| Formula | Symmetry | System | Theory | Result | experimental value |
|---|---|---|---|---|---|
| Ti₂N₂O | C2/m | - | r²SCAN | softest optical mode frequency at q = 0 (negative if unstable) 121.3 cm-1 | - |
| CdRhPdZn | F4̄3m | on the lattice of MgRhPdZn | PET-MAD-S 1.6 (machine-learned potential) | softest optical mode frequency at q = 0 (negative if unstable) 174.8 cm-1 | - |
| TiAgF6 | P-1 | +1% biaxial strain in the (001) plane | HISS | softest optical mode frequency at q = 0 (negative if unstable) 34.47 cm-1 | - |
| HgPtCl₆ | C2/m | - | vdW-DF | softest optical mode frequency at q = 0 (negative if unstable) 39.19 cm-1 | - |
| FrPtH₂ | Cmcm | - | PBEsol | softest optical mode frequency at q = 0 (negative if unstable) 13.78 cm-1 | - |
| Mg₃ZnAl₂P₂N₈ | P1 | - | PBEsol | softest optical mode frequency at q = 0 (negative if unstable) 157.9 cm-1 | - |
| tetragonal LaNbO₄ | - | +1.6% biaxial strain in the (001) plane, other dimensions held | r²SCAN | softest optical mode frequency at q = 0 (negative if unstable) 97.67 cm-1; direction-averaged optical dielectric constant 4.271; n_avg (long-wavelength limit, mean over directions) 2.067; Δn (n_e − n_o) -0.055 | unstrained LaNbO4 (fergusonite, C2/c): refractive index 2.187 (single crystal, greatest principal value) |
| GdTaO4 | P2/c | -1% biaxial strain in the (001) plane | PET-OMat-S (machine-learned potential) | softest optical mode frequency at q = 0 (negative if unstable) 102.0 cm-1 | - |
| Zn2Sn2Bi3As | C2 | - | PBEsol | softest optical mode frequency at q = 0 (negative if unstable) 30.28 cm-1 | - |
| RbAuS2 | Pmmm | - | PET-OMat-S (machine-learned potential) | softest optical mode frequency at q = 0 (negative if unstable) 52.51 cm-1; average κ_L at 300 K 1.968 W/m·K; average lattice thermal conductivity of the isotopically pure crystal at 300 K 1.995 W/m·K | - |
| MgAuCuSn | F4̄3m | on the lattice of MgNiCuSn | r²SCAN | softest optical mode frequency at q = 0 (negative if unstable) 116.2 cm-1 | - |
| ZrPt₂O₆ | P3̄1m | - | r²SCAN | softest optical mode frequency at q = 0 (negative if unstable) 154.8 cm-1; average κ_L at 300 K 28.12 W/m·K; lattice thermal conductivity κ_⊥ (normal to c) at 300 K 32.30 W/m·K; κ_L along the c axis at 300 K 19.76 W/m·K; average lattice thermal conductivity of the isotopically pure crystal at 300 K 28.70 W/m·K | - |